Calculated properties

* hexagonal AgCaSb in P6₃mc, hexagonal: r2SCAN meta-GGA cell volume V (Z = 2) 150.3 Å³